Calculated properties

Q: What does mBEEF give for Pb substituting for As (site 2 of 2) in a sheet of As2S2Se (1 in 8) (remark: doubtful)?
A: The E_vac − EF is 6.25 eV.

Q: What does r2SCAN meta-GGA give for the (010) surface of Sc5SiSe5 in C2/m?
A: The E_vac − EF is 3.88 eV.

Q: What does r2SCAN meta-GGA give for the YAl2(1 0 0) surface in Fd-3m (half a layer of Y termination above 2 Al)?
A: The E_vac − EF is 3.24 eV.

Task: estimate the HSE06 hybrid DFT result for the Pt3Zn2(10-11) surface in R-3m (9.7 Å thick film).
Answer: E_vac − EF 4.82 eV

Q: What does GGA-PBEsol give for the Ti2RhC(11-20) surface in R-3m (7.4 Å thick film)?
A: The E_vac − EF is 3.62 eV.

Task: estimate the r2SCAN meta-GGA result for the LaCu5Sn(10-12) surface in P63/mmc.
Answer: E_vac − EF 4.07 eV

Task: estimate the r2SCAN meta-GGA result for the Au2In3(01-13) surface in P-3m1.
Answer: E_vac − EF 4.31 eV

Task: estimate the v2-sregTM result for the (100) surface of SrMg2SnSi in I4mm (6.9 Å film).
Answer: E_vac − EF 3.75 eV

Task: estimate the r2SCAN meta-GGA result for the cubic perovskite EuPdH3(1 1 1) surface (half a layer of Pd termination above EuH3).
Answer: E_vac − EF 2.61 eV

Task: estimate the r2SCAN meta-GGA result for the (105) surface of LuRu2Si2 in I4/mmm.
Answer: E_vac − EF 3.91 eV

Q: What does r2SCAN meta-GGA give for the Ti4TaFe5(1 1 0) surface in P4/mmm (8.3 Å thick film) (remark: doubtful)?
A: The E_vac − EF is 4.58 eV.

Task: estimate the r2SCAN meta-GGA result for the NbPdSi(1 1 2) surface in Pnma.
Answer: E_vac − EF 4.70 eV

Q: What does r2SCAN meta-GGA give for the PrCuCd(11-21) surface in P-62m (half a layer of CuCd termination above Pr)?
A: The E_vac − EF is 3.46 eV.

Task: estimate the r2SCAN meta-GGA result for a film, in (001) orientation, of VMo (~12 Å slab cut parallel to {100} of the cubic parent structure, with W occupying the outermost Mo sites).
Answer: E_vac − EF 4.28 eV

Q: What does GGA-PBEsol give for the Ti6IrGa(1 1 0) surface in Pm-3?
A: The E_vac − EF is 3.34 eV.

Q: What does r2SCAN meta-GGA give for the Ta5Si(0 1 0) surface in Cmmm (2 Ta termination above 2 Ta)?
A: The E_vac − EF is 4.91 eV.

Q: What does HSEsol give for the (100) surface of SrIrSi in P4/nmm (6.1 Å film)?
A: The E_vac − EF is 3.15 eV.

Task: estimate the r2SCAN meta-GGA result for the (100) surface of Ta3Ni4 in I4/mmm (4.7 Å film).
Answer: E_vac − EF 4.15 eV

Task: estimate the r2SCAN meta-GGA result for the ZrCoGa(11-20) surface in P-62m (half a layer of Ga termination above 2 Zr).
Answer: E_vac − EF 3.22 eV

Q: What does r2SCAN meta-GGA give for the (100) surface of half-Heusler YPdSb in F-43m (ending in YSb over Pd)?
A: The E_vac − EF is 3.11 eV.

Q: What does r2SCAN meta-GGA give for the (210) surface of TiTa3C4 in Pm-3m (ending in Ta2C2 over TiTaC2)?
A: The E_vac − EF is 3.76 eV.

Task: estimate the GGA-PBEsol result for the L12 Pu3Ga(1 1 1) surface (5.1 Å thick film) (remark: not the ground state).
Answer: E_vac − EF 3.27 eV

Task: estimate the r2SCAN meta-GGA result for the YNiGa(1 0 0) surface in Pnma (half a layer of Y termination above Ga).
Answer: E_vac − EF 3.37 eV

Q: What does r2SCAN meta-GGA give for the La4Mg7Ge6(1 0 0) surface in C2/m (alternative termination)?
A: The E_vac − EF is 2.31 eV.

Q: What does TASK give for the Nb4Pt(0 0 1) surface in C2/m (8.2 Å thick film)?
A: The E_vac − EF is 3.17 eV.

Q: What does HSE06 hybrid DFT give for the Au4GaSnSb2(1 0 0) surface in I4/mmm (14.0 Å thick film)?
A: The E_vac − EF is 4.53 eV.

Q: What does r2SCAN+rVV10 give for the C11b MoSi2(0 0 1) surface?
A: The E_vac − EF is 4.63 eV.
In the lab, MoSi2 (I4/mmm) shows a work function of 4.73 eV.

Q: What does HSE12s give for the (010) surface of Ca2Ir2InSn3 in Cm (8.7 Å film)?
A: The E_vac − EF is 4.01 eV.

Q: What does r2SCAN meta-GGA give for the (110) surface of YRu2RhB2 in Cmmm (ending in B over RuRh)?
A: The E_vac − EF is 5.28 eV.

Task: estimate the r2SCAN+rVV10 result for the Ag2MnV3S8(1 0 0) surface in P213.
Answer: E_vac − EF 5.69 eV

Q: What does GGA-PBEsol give for the Sc5Fe(1 0 0) surface in C2/m (5.1 Å thick film)?
A: The E_vac − EF is 3.40 eV.

Task: estimate the r2SCAN meta-GGA result for the Ta6SnSb(1 1 0) surface in Pm-3 (2 Ta termination above 2 Ta and 2 Ta).
Answer: E_vac − EF 3.57 eV